Simulation summary

Task: estimate the r²SCAN result for NaIO2F2 [Cmcm].
Answer: magnetization M 0.00 μB per atom

Q: What does r²SCAN give for half-Heusler TaFeSb [F-43m]?
A: The E_form is -0.19 eV/atom.

Q: What does HSE06 give for Ba3Zr2O7 [I4/mmm]?
A: The computed smallest direct band-gap energy E_g,dir is 4.86 eV.

Task: estimate the anisotropic Eliashberg theory in PBEsol result for SnHg3Rh4 [Im-3m, #229].
Answer: superconducting transition temperature from anisotropic Eliashberg theory 0.0 K

Task: estimate the r²SCAN result for Ti5Te4 [I4/m].
Answer: bulk elastic modulus 70 GPa

Task: estimate the r²SCAN result for NiLaH4(010) [Cmcm, #63] (spin-restricted).
Answer: surface energy γ 0.71 J m-2

Q: What does r2SCAN+rVV10 give for ScYCCl2 [R3m, #160]?
A: The E_form is -1.84 eV/atom.

Q: What does PET-MAD-S 1.6 (machine-learned potential) give for Al5WNbTi [P4/mmm, #123]?
A: The minimum optical phonon frequency ω_min at the Γ point (imaginary modes negative) is 109.8 cm^-1.

Q: What does r²SCAN give for Al2SiCN2 [Imm2]?
A: The D_calc is 3.24 g/cc, the formation energy ΔE_cp relative to the most competing phases is 86 meV per atom and the cohesive energy is 5.94 eV/atom.

Q: What does r²SCAN give for ZnRb4O3 [P6_3/mmc, #194]?
A: The D_calc is 3.48 g/cc, the formation energy ΔE_cp relative to the most competing phases is 162 meV per atom and the cohesive energy is 2.79 eV/atom.

Q: What does PBE give for Ti2NbCN2 [I4/mmm]?
A: The E_form is -1.32 eV/atom.

Task: estimate the r²SCAN result for Mn2SrSiAs [P4/mmm, #123].
Answer: V/N 20.4 Å³/atom

Task: estimate the HSE06 result for GaInHgSe2 [Pmn2_1, #31].
Answer: computed smallest direct band-gap energy E_g,dir 1.45 eV

Q: What does r2SCAN+rVV10 give for perovskite WLaN3?
A: The magnetization M is 0.00 μB per atom.

Task: estimate the LDA result for AuCd-type PtMo.
Answer: density of states N(E) averaged over approximately E_F ± 0.2 eV 0.703 states/eV per atom and average v_F 3.882 10⁵ m/s

Q: What does PBEsol give for ZnBeS2 [P-4m2, #115] (under uniaxial strain of -1.2% in the [100] direction)?
A: The c lattice constant is 5.186 Å, the D_calc is 3.485 g/cc, the average nearest-neighbour interatomic distance is 2.164 Å, the shortest Zn nearest-neighbour distance is 2.292 Å, the longest center-to-vertex distance in the Zn coordination polyhedron is 2.295 Å and the mean transverse normal strain is 0.307 %.

Q: What does r²SCAN give for Hg6(AsO4)(BO3) [R3]?
A: The computed smallest direct band-gap energy E_g,dir is 1.82 eV.

Q: What does r2SCAN, averaged at 300 K give for LuOBr [P4/nmm, #129]?
A: The mean hole effective mass m_h* is 1.81 mₑ.

Task: estimate the r2SCAN with the coupling to phonons result for Ir2NaSi2 [I4/mmm, #139].
Answer: electronic specific heat coefficient γ calculated with r2SCAN 7.53 mJ/(mol K²)

Task: estimate the r²SCAN result for pyrite-type PtAs2.
Answer: G-modulus 99.3 GPa and tensile modulus 245 GPa

Q: What does HSE06@PBE give for rock-salt BaTe [Fm-3m, #225]?
A: The computed electronic band gap is 2.16 eV.

Task: estimate the r2SCAN+rVV10 result for Rb7V2Cl11 [C2/m].
Answer: V/N 27.8 Å³/atom

Q: What does r²SCAN give for ErNaS2 [R-3m, #166]?
A: The D_calc is 4.80 g/cc and the formation energy ΔE_cp relative to the most competing phases is -171 meV per atom.

Q: What does r²SCAN give for K2TaO4H [Cm, #8]?
A: The D_calc is 5.04 g/cc, the formation energy ΔE_cp relative to the most competing phases is 8 meV per atom and the cohesive energy is 5.28 eV/atom.

Q: What does r2SCAN+rVV10 give for VI3 [Fddd, #70]?
A: The D_calc is 5.14 g/cc and the cohesive energy is 3.03 eV/atom.
Experiment gives VI3 (phase not stated) a density of 5.14 g/cm³ (293 K, pycnometry).

Q: What does r²SCAN give for Al5CuMg3 [P-3m1, #164]?
A: The magnetization M is 0.00 μB per atom.

Q: What does r2SCAN+rVV10, from the optical spectrum give for Zn2Ir2Li [R-3m, #166]?
A: The ω_p,intra is 5.27 eV.

Q: What does r²SCAN give for ReP2(110) [C2/m, #12]?
A: The surface energy γ is 0.62 J m-2.

Task: estimate the LDA result for vacancy-ordered double perovskite SnCs2Cl6 (under biaxial strain of +0.5% in the (001) plane).
Answer: electron band mass 0.55 mₑ

Task: estimate the SCAN result for TaNi6Ge3Si3 [P-6m2] (remark: doubtful: it includes the strain energy of another functional's geometry).
Answer: E_form -0.36 eV/atom

Task: estimate the r²SCAN result for C15b Ni4MgCa.
Answer: D_calc 5.93 g/cc, formation energy ΔE_cp relative to the most competing phases 7 meV per atom, cohesive energy 3.87 eV/atom and N(E_F) 0.71 per eV per atom

Task: estimate the PET-OMAD-S (machine-learned potential) result for rock-salt YS [Fm-3m, #225] (under biaxial strain of -0.8% in the (001) plane).
Answer: elastic strain energy 2.203 meV per atom and mean in-plane stress (negative in compression) -2.215 GPa